Simulation summary

| crystal | symmetry | method | remark | result |
|---|---|---|---|---|
| SnS | F-43m | CHGNet 0.3.0 (machine-learned potential) | - | volume of the unit cell 268.6 Å³; number of formula units Z 4 |
| Bi4Y2S9 | C2/m | HSE06+D3 | - | conventional cell volume (Z = 2) 739.8 Å³ |
| InTlSSe | P4/mmm | PET-MAD-S 1.6 (machine-learned potential) | - | cell volume (Z = 1) 99.52 Å³ |
| Cu2NBr | C2 | DFT-PBE | - | cell volume V (8 atoms) 137.3 Å³; volume per atom 17.16 Å³ |
| CoBaO2 | P2_1/c | r2SCAN+U | - | volume of the conventional unit cell (16 atoms) 266.9 Å³ |
| MgPt5Al2 | I4/mmm | EAM (force field) | doubtful: it relaxed to a cell whose proportions differ from the given one's by over 8% | cell volume (Z = 2) 245.3 Å³; volume per atom 15.33 Å³ |
| ZnAgAu2 | C2/m | DFT-PBEsol | - | unit cell volume 129.3 Å³; number of atoms in the cell 8 |
| Ga2Ir2Ba | I4/mmm | DFT-r2SCAN | - | cell volume V 205.7 Å³; number of formula units Z 2 |
| UBiRb2Te4 | P2/m | r2SCAN+rVV10 | - | unit cell volume 310.5 Å³; number of atoms in the cell 8 |
| Mg2PN3 | Cmc21 | r2SCANh | - | cell volume (24 atoms) 256.9 Å³ |
| AlBa6SbP | P-6 | DFT-PBEsol | - | cell volume 340.5 Å³; number of atoms in the cell 9; volume per atom 37.83 Å³ |
| Sn2AuCuY2 | Pm | DFT-r2SCAN | - | cell volume (24 atoms) 570.2 Å³ |